Simulation summary

TaNbV4 in F-43m, no. 216 / r2SCAN meta-GGA / ħω_p (directional average): 3.131 eV / direction-averaged ρλ: 8.585 10⁻¹⁶ Ω m²